Calculated properties

1. MgSiP2 (space group #33), Mg_Si center, defect formation energy minimized over growth conditions: r2SCAN with HSE06 band edges (remark: further charges may be stable) formation energy in the -1 charge state with the Fermi level at the valence band maximum 3.37 eV, formation energy in the -2 charge state with the Fermi level at the valence band maximum 4.28 eV
2. C40 CrSi2 (space group #180), H_i center, defect formation energy minimized over growth conditions: r2SCAN with HSE06 band edges formation energy in the +1 charge state with the Fermi level at the valence band maximum 1.77 eV, formation energy in the 0 charge state with the Fermi level at the valence band maximum 2.72 eV, formation energy in the -1 charge state with the Fermi level at the valence band maximum 4.76 eV
3. wurtzite BeO, Li_Be center, defect formation energy minimized over growth conditions: r2SCAN with HSE06 band edges (remark: further charges may be stable) formation energy in the 0 charge state with the Fermi level at the valence band maximum 1.70 eV, formation energy in the -1 charge state with the Fermi level at the valence band maximum 3.56 eV
4. BiCuO2 (space group #11), O_i center, defect formation energy minimized over growth conditions: r2SCAN+rVV10 with HSE06 band edges formation energy in the -1 charge state with the Fermi level at the valence band maximum 1.88 eV, formation energy in the -2 charge state with the Fermi level at the valence band maximum 3.03 eV
5. Ag4P2S7 (space group #15), F_S center, 8f position, fractional coordinates 0.0, 0.37, 0.6, synthesis conditions most favouring the defect: r2SCAN with HSE06 band edges formation energy in the +1 charge state with the Fermi level at the valence band maximum -0.14 eV, formation energy in the 0 charge state with the Fermi level at the valence band maximum 1.81 eV, formation energy in the -1 charge state with the Fermi level at the valence band maximum 3.16 eV
6. Sc4SeS5 (space group #12), v_Se center, defect formation energy minimized over growth conditions: r2SCAN with HSE06 band edges (remark: further charges may be stable) formation energy in the +2 charge state with the Fermi level at the valence band maximum 0.14 eV, formation energy in the +1 charge state with the Fermi level at the valence band maximum 1.06 eV, formation energy in the 0 charge state with the Fermi level at the valence band maximum 2.03 eV
7. Ag7TaS6 (space group Pc), Ti on Ta's site, in the growth that favours it most: r2SCAN with HSE06 band edges formation energy in the +1 charge state with the Fermi level at the valence band maximum 1.23 eV, formation energy in the 0 charge state with the Fermi level at the valence band maximum 0.78 eV, formation energy in the -1 charge state with the Fermi level at the valence band maximum 0.87 eV
8. wurtzite GaP (space group P63mc), Si on P's site, in the growth that favours it most: r2SCAN with HSE06 band edges formation energy in the 0 charge state with the Fermi level at the valence band maximum 1.36 eV, formation energy in the -1 charge state with the Fermi level at the valence band maximum 1.42 eV
9. 2H-MoS2 (space group #194), S_Mo center, defect formation energy minimized over growth conditions: r2SCAN+rVV10 with HSE06 band edges formation energy in the +1 charge state with the Fermi level at the valence band maximum 3.81 eV, formation energy in the 0 charge state with the Fermi level at the valence band maximum 3.46 eV, formation energy in the -1 charge state with the Fermi level at the valence band maximum 4.25 eV, formation energy in the -2 charge state with the Fermi level at the valence band maximum 5.66 eV
10. Ca5Si2N6 (space group #12), Li_Ca center, Wyck. 4h, x/a = 0, y/b = 0.24, z/c = 0.5, allowed chemical potentials that minimize the defect's E_f: r2SCAN with HSE06 band edges (remark: further charges may be stable) formation energy in the 0 charge state with the Fermi level at the valence band maximum 1.57 eV, formation energy in the -1 charge state with the Fermi level at the valence band maximum 2.12 eV
11. Cu2B2SeS3 (space group #5), Be_B center, defect formation energy minimized over growth conditions: r2SCAN with HSE06 band edges formation energy in the 0 charge state with the Fermi level at the valence band maximum 0.86 eV, formation energy in the -1 charge state with the Fermi level at the valence band maximum 0.95 eV
12. GaAlP2 (space group #160), Ga_Al center, defect formation energy minimized over growth conditions: r2SCAN with HSE06 band edges formation energy in the 0 charge state with the Fermi level at the valence band maximum -0.01 eV
13. In3AlSb4 (space group I-42m), Sb on Al's site, in the growth that favours it most: r2SCAN+rVV10 with HSE06 band edges formation energy in the +2 charge state with the Fermi level at the valence band maximum 0.52 eV, formation energy in the +1 charge state with the Fermi level at the valence band maximum 0.85 eV, formation energy in the 0 charge state with the Fermi level at the valence band maximum 1.52 eV, formation energy in the -1 charge state with the Fermi level at the valence band maximum 2.80 eV, formation energy in the -2 charge state with the Fermi level at the valence band maximum 4.10 eV
14. Ba2Mg3F10 (space group C2/m), S on F's site, site 4i at 0.37 0 0.26, in the growth that favours it most: r2SCAN with HSE06 band edges (remark: further charges may be stable) formation energy in the +3 charge state with the Fermi level at the valence band maximum -4.64 eV, formation energy in the +2 charge state with the Fermi level at the valence band maximum -2.61 eV, formation energy in the 0 charge state with the Fermi level at the valence band maximum 3.15 eV, formation energy in the -1 charge state with the Fermi level at the valence band maximum 7.79 eV
15. SrHg2O2Cl2 (space group P21/c), Hg on Sr's site, in equilibrium with the phases into which the crystal would decompose: r2SCAN with HSE06 band edges formation energy in the -1 charge state with the Fermi level at the valence band maximum 4.31 eV, formation energy in the -2 charge state with the Fermi level at the valence band maximum 7.78 eV
16. B4C (space group Cm), C vacancy, site 2a at 0.2 0 0.99, in the growth that favours it most: r2SCAN with HSE06 band edges formation energy in the +2 charge state with the Fermi level at the valence band maximum 2.97 eV, formation energy in the +1 charge state with the Fermi level at the valence band maximum 3.33 eV, formation energy in the -1 charge state with the Fermi level at the valence band maximum 3.98 eV, formation energy in the -2 charge state with the Fermi level at the valence band maximum 4.51 eV, formation energy in the -3 charge state with the Fermi level at the valence band maximum 8.79 eV
17. C9H7AgN2 (space group P21), H vacancy, site 2a at 0.45 0.34 0.78, in equilibrium with the phases into which the crystal would decompose: r2SCAN+rVV10 with HSE06 band edges formation energy in the 0 charge state with the Fermi level at the valence band maximum 2.29 eV, formation energy in the -1 charge state with the Fermi level at the valence band maximum 5.16 eV
18. DyAl3C3 (space group #194), v_C center, Wyckoff position 4f (1/3, 2/3, 0.09), most favorable growth conditions for the defect: r2SCAN with HSE06 band edges (remark: further charges may be stable; By its imaginary polar vibration the perfect crystal would distort at 0 K, and these numbers are for the undistorted form) formation energy in the +2 charge state with the Fermi level at the valence band maximum -0.30 eV, formation energy in the +1 charge state with the Fermi level at the valence band maximum 0.18 eV, formation energy in the 0 charge state with the Fermi level at the valence band maximum 0.66 eV
19. Ba3Si4P6 (space group #11), Se_P center, crystallographic site 2e at (0.1, 0.25, 0.41), synthesis conditions most favoring the defect: r2SCAN with HSE06 band edges formation energy in the +1 charge state with the Fermi level at the valence band maximum 0.38 eV, formation energy in the 0 charge state with the Fermi level at the valence band maximum 1.46 eV
20. Mg2CdSe3 (space group #9), Co_Mg center, 4a (0, 0.08, 0), allowed μi giving the lowest defect ΔHf: r2SCAN+rVV10 with HSE06 band edges formation energy in the +2 charge state with the Fermi level at the valence band maximum 0.16 eV, formation energy in the +1 charge state with the Fermi level at the valence band maximum -0.11 eV, formation energy in the 0 charge state with the Fermi level at the valence band maximum 0.23 eV, formation energy in the -1 charge state with the Fermi level at the valence band maximum 3.03 eV
21. Ag2HgSiS4 (space group Pmn21), Si vacancy, in the growth that favours it most: r2SCAN with HSE06 band edges (remark: further charges may be stable) formation energy in the +3 charge state with the Fermi level at the valence band maximum 0.59 eV, formation energy in the +2 charge state with the Fermi level at the valence band maximum 0.45 eV, formation energy in the +1 charge state with the Fermi level at the valence band maximum 1.22 eV, formation energy in the 0 charge state with the Fermi level at the valence band maximum 1.89 eV, formation energy in the -1 charge state with the Fermi level at the valence band maximum 3.05 eV, formation energy in the -2 charge state with the Fermi level at the valence band maximum 4.14 eV
22. chalcopyrite InGaP2 (space group #122), Mn_Ga center, defect formation energy minimized over growth conditions: r2SCAN with HSE06 band edges (remark: further charges may be stable) formation energy in the -1 charge state with the Fermi level at the valence band maximum 1.48 eV, formation energy in the -2 charge state with the Fermi level at the valence band maximum 4.17 eV
23. Cu2MgSiTe4 (space group #121), Fe_Mg center, defect formation energy minimized over growth conditions: r2SCAN+rVV10 with HSE06 band edges (remark: further charges may be stable) formation energy in the +1 charge state with the Fermi level at the valence band maximum 0.84 eV, formation energy in the 0 charge state with the Fermi level at the valence band maximum 0.90 eV, formation energy in the -1 charge state with the Fermi level at the valence band maximum 2.17 eV, formation energy in the -2 charge state with the Fermi level at the valence band maximum 4.17 eV
24. AgZnInTe3 (space group Cm), F on Te's site, site 2a at 0.49 0 0.25, in the growth that favours it most: r2SCAN+rVV10 with HSE06 band edges formation energy in the +1 charge state with the Fermi level at the valence band maximum 1.18 eV, formation energy in the 0 charge state with the Fermi level at the valence band maximum 1.93 eV, formation energy in the -1 charge state with the Fermi level at the valence band maximum 2.22 eV
25. SnS2 (space group #227), Sn_S center, defect formation energy minimized over growth conditions: r2SCAN with HSE06 band edges (remark: further charges may be stable) formation energy in the -2 charge state with the Fermi level at the valence band maximum 6.50 eV
26. RuPSe (space group #14), F_Se center, defect formation energy minimized over growth conditions: r2SCAN with HSE06 band edges formation energy in the +1 charge state with the Fermi level at the valence band maximum 1.77 eV, formation energy in the 0 charge state with the Fermi level at the valence band maximum 2.08 eV, formation energy in the -1 charge state with the Fermi level at the valence band maximum 2.75 eV
27. Ba2Ga6O11 (space group Pnnm), F on O's site, site 8h at 0.18 0.55 0.16, in the growth that favours it most: r2SCAN with HSE06 band edges formation energy in the +1 charge state with the Fermi level at the valence band maximum -2.25 eV, formation energy in the -1 charge state with the Fermi level at the valence band maximum 6.04 eV
28. marcasite-type RuSb2, v_Ru center, defect formation energy minimized over growth conditions: r2SCAN with HSE06 band edges (remark: further charges may be stable) formation energy in the +2 charge state with the Fermi level at the valence band maximum 2.07 eV, formation energy in the +1 charge state with the Fermi level at the valence band maximum 1.76 eV, formation energy in the 0 charge state with the Fermi level at the valence band maximum 1.51 eV, formation energy in the -1 charge state with the Fermi level at the valence band maximum 2.29 eV
29. MgCdTe2 (space group R3m), In on Cd's site, in the growth that favours it most: r2SCAN+rVV10 with HSE06 band edges formation energy in the +1 charge state with the Fermi level at the valence band maximum -0.98 eV, formation energy in the -1 charge state with the Fermi level at the valence band maximum 2.91 eV
30. KScO2 (space group #166), Zr_Sc center, defect formation energy minimized over growth conditions: r2SCAN with HSE06 band edges (remark: further charges may be stable) formation energy in the +1 charge state with the Fermi level at the valence band maximum -3.88 eV, formation energy in the 0 charge state with the Fermi level at the valence band maximum 0.81 eV
31. Sr2CuGaO3S (space group P4/nmm), F on S's site, in the growth that favours it most: r2SCAN with HSE06 band edges (remark: further charges may be stable) formation energy in the +1 charge state with the Fermi level at the valence band maximum 0.91 eV, formation energy in the 0 charge state with the Fermi level at the valence band maximum 2.14 eV, formation energy in the -1 charge state with the Fermi level at the valence band maximum 3.20 eV
32. BaWO4 (space group P21/c), O vacancy, site 4e at 0.22 0.73 0.55, in the growth that favours it most: r2SCAN with HSE06 band edges (remark: further charges may be stable) formation energy in the +2 charge state with the Fermi level at the valence band maximum -5.44 eV, formation energy in the +1 charge state with the Fermi level at the valence band maximum -1.65 eV, formation energy in the 0 charge state with the Fermi level at the valence band maximum 2.18 eV